Within r2SCAN, tetragonal Mg3Y4 (I4/mmm) is found to have a bandwidth of hyperbolic dispersion of 0.00 eV and a ⟨ε_2^inter⟩ (800–2500 nm) of 36.
orthorhombic TiGe (Pnma) was studied in r2SCAN, where its plasma energy ħω_p equals 2.0 eV, its r.m.s. band velocity at the Fermi level equals 0.36 ×10⁶ m/s, its spin-summed Fermi-level DOS equals 0.18 per eV per atom, its Eliashberg coupling constant λ equals 0.11, its transport electron-phonon coupling constant equals 0.11 and its phonon energy ħω where cumulative λ_tr(ω) reaches λ_tr/2 equals 24 meV.
Mo3Ir (Pm-3n) was studied in AM05, where its density of states N(E) averaged over approximately E_F ± 0.4 eV equals 1.093 states/eV per atom.
Within r2SCAN shifted to the HSE06 gap, rhombohedral rubidium hexafluoroniobate(V) (R-3) is found to have a n_o(589 nm) of 1.53 and a refractive index n_c at 589 nm of 1.55.
Within r2SCAN+rVV10, monoclinic Tl2K3Br5 (C2/m) is found to have a K 3p PDOS per atom integrated over occupied states of 6.0, a mean energy of the filled potassium 3p states measured from the valence band edge of -12.25 eV, a Tl 6s PDOS per atom integrated over occupied states of 2.0, a mean energy of the filled thallium 6s states measured from the valence band edge of -3.28 eV, a Tl 6p PDOS per atom integrated over occupied states of 0.8 and a Br 4p PDOS per atom integrated over occupied states of 5.6.
Within r2SCAN+U, monoclinic MoNpBa2O6 (C2/m) is found to have a magnetic moment per atom of 0.00 Bohr magnetons per atom.
Within HSE06, I(Se) in rhombohedral InGeSe (R-3m) is found to have a (+1/0) charge transition level above the VBM of 0.74 eV and a (+1/0) charge transition level below the CBM of 0.01 eV.
Within MACE-MPA-0 (machine-learned potential), tetragonal Bi3PtRh4La2 (P-4m2) is found to have an E_f of -0.53 eV/atom.
Within r2SCAN with HSE06 band edges, N on Se's site in CuBSeS (Cc) (in the growth that favours it most) is found to have an E_f(q = 0, E_F = E_VBM) of 3.27 eV and an E_f(q = -1, E_F = E_VBM) of 3.34 eV.
Y5GaTe5 (C2/m) was studied in HSE06, where its calculated bandgap equals 0.00 eV.
Within r2SCAN, tetragonal Ga3NiCaGe (I4mm) (remark: metallic, and in good metals electrons carry most of the heat) is found to have a Pugh's ratio B/G of 1.80, a P-wave velocity V_P of 4.76 km/s, a shear sound velocity of 2.69 km/s, a mean sound velocity v_m of 2.99 km/s, a θ_Debye of 343 K and a minimum phonon thermal conductivity of 0.84 W/m·K.
Within r2SCAN with spin–orbit coupling, electrons in BaAgBiSe3 (P21/m) (remark: The undoped crystal's own electrons and holes change the coefficient by 10 μV/K or more up to 10¹⁸ per cm³ at 600 K and up to 10¹⁹ at 900 K, and the second set's often at heavier doping and lower temperature too. Those values hang on the gap, and on giving electrons and holes the same relaxation time. r2SCAN usually makes a gap too narrow. HSE06 gives these bands a gap of 1.00 eV) is found to have a peak τ-scaled power factor σS²/τ at 300 K of 6.1 ×10¹⁰ W/(m K² s), a peak τ-scaled power factor σS²/τ at 600 K of 11 ×10¹⁰ W/(m K² s) and a peak τ-scaled power factor σS²/τ at 900 K of 15 ×10¹⁰ W/(m K² s).